Calculated properties

Within r²SCAN, Li4BN5 (space group #65) is found to have a unit cell volume of 247.2 Å³ and a number of formula units Z of 2.
Ru3V5 (space group #65) was studied in PBEsol, where its unit cell volume (Z = 2) equals 207.7 Å³.
Pb2MnO4 (space group P42/mbc) was studied in r²SCAN, where its unit cell volume (Z = 4) equals 431.5 Å³.
Within rev-vdW-DF2, Cu4SrAs2 (space group #166) is found to have a unit cell volume (hexagonal axes, Z = 3) of 356.2 Å³.
Within r²SCAN, 3R-CuLaO2 is found to have a unit cell volume (hexagonal axes, 12 atoms) of 217.1 Å³ and a volume per atom of 18.09 Å³.
GaB3N2As2 (space group #44) was studied in LDA, where its unit cell volume (16 atoms) equals 239.6 Å³ and its volume per atom equals 14.97 Å³.
Within MACE-MPA-0 (machine-learned potential), PbRb2Cl6 (space group #225) is found to have a unit cell volume of 1196 Å³ and a number of atoms in the cell of 36.
PtTe (space group #225) was studied in PBEsol, where its unit cell volume (Z = 4) equals 166.7 Å³.